Simulation summary

crystal, space group, theory, remark, result
AgHg2InS4, Cm, r2SCAN meta-GGA, -, unit cell volume 405.9 Å³; number of atoms in the cell 16; volume per atom 25.37 Å³
TiSi3O8, P3m1, r2SCAN meta-GGA, -, unit cell volume 223.2 Å³; number of formula units Z 1; volume per atom 18.60 Å³
HfS2, "R-3m, rhombohedral", vdW-DF-cx, -, "unit cell volume (hexagonal axes, Z = 3) 200.8 Å³; volume per atom 22.31 Å³"
Cu2HgSnSe2S2, "Fmm2, orthorhombic", SevenNet-0 (machine-learned potential), -, unit cell volume (32 atoms) 758.1 Å³; volume per atom 23.69 Å³
Ag5Al6, "Immm, orthorhombic", PET-OMat-S (machine-learned potential), doubtful: it relaxed to a cell whose proportions differ from the given one's by over 8%, unit cell volume 387.8 Å³; number of formula units Z 2
La4CoO8, "Cmmm, orthorhombic", r2SCAN+U, -, unit cell volume 358.5 Å³; number of atoms in the cell 26
stannite Cu2CdGeSe4, "I-42m, tetragonal", DFT (PBEsol), -, unit cell volume 362.0 Å³; number of atoms in the cell 16; volume per atom 22.63 Å³
Au2SnBi, Pmmn, r2SCAN meta-GGA, -, unit cell volume 194.9 Å³; number of atoms in the cell 8
ZnWN2, "R3m, rhombohedral", r2SCAN meta-GGA, -, "unit cell volume (hexagonal axes, Z = 3) 125.9 Å³"
In2Ga9Al, "P4/mmm, tetragonal", r2SCAN meta-GGA, -, unit cell volume 234.2 Å³; number of formula units Z 1
Co4PdAl5, "P4/mmm, tetragonal", DFT (PBEsol), -, unit cell volume (Z = 1) 118.3 Å³
Cu4SnO4, P42/nmc, r2SCAN+rVV10, -, unit cell volume (Z = 2) 317.5 Å³; volume per atom 17.64 Å³
Sc3CuGe3, "C2/m, monoclinic", r2SCAN+rVV10, -, unit cell volume 495.9 Å³; number of atoms in the cell 28; volume per atom 17.71 Å³
In6Te2S, "C2/m, monoclinic", PET-OMat-S (machine-learned potential), -, unit cell volume (Z = 2) 572.7 Å³; volume per atom 31.82 Å³
TiCuAl3, "P3m1, trigonal", r2SCAN meta-GGA, -, unit cell volume 81.96 Å³; number of formula units Z 1
Y3Mg2VS8, "R-3m, rhombohedral", r2SCAN meta-GGA, -, "unit cell volume (hexagonal axes, 42 atoms) 979.0 Å³"